{"compound": "zinc-blende InP", "system": "defect pair of a P-on-In antisite and Mg on the In site", "method": "HSE06 hybrid DFT", "transition level ε(1+/0) measured from the VBM [eV]": 1.22, "transition level ε(1+/0) measured down from the CBM [eV]": 0.13, "transition level ε(0/1-) measured from the VBM [eV]": 1.30, "transition level ε(0/1-) measured down from the CBM [eV]": 0.05}
{"compound": "Ba3(VO)2(PO4)4", "space_group": "P-1", "system": "F on O's site, site 2i at 0.27 0.69 0.98", "method": "r2SCAN with HSE06 band edges", "remark": "further charges may be stable", "transition level ε(1+/0) measured from the VBM [eV]": 2.22, "transition level ε(1+/0) measured down from the CBM [eV]": 1.00}
{"compound": "post-titanite CaGe2O5", "system": "interstitial H atom", "method": "DD-RSH-CAM", "transition level ε(1+/1-) measured from the VBM [eV]": 5.22, "transition level ε(1+/1-) measured down from the CBM [eV]": 1.22}
{"compound": "BaSr2AlO4F", "space_group": "I4/mcm, #140", "system": "Ni on the Al site", "method": "r2SCAN with HSE06 band edges", "transition level ε(1+/0) measured from the VBM [eV]": 0.88, "transition level ε(1+/0) measured down from the CBM [eV]": 5.24, "transition level ε(0/1-) measured from the VBM [eV]": 2.69, "transition level ε(0/1-) measured down from the CBM [eV]": 3.42, "transition level ε(1-/2-) measured from the VBM [eV]": 4.53, "transition level ε(1-/2-) measured down from the CBM [eV]": 1.59}